Computed values

SrZrO3 (space group Cmcm, orthorhombic); GW (G₀W₀@r2SCAN); calculated E_gap: 5.70 eV
Ba2YInAg2S2Se4 (space group C2/m), +1.5% uniaxial strain along [100]; rev-vdW-DF2; calculated E_gap: 0.51 eV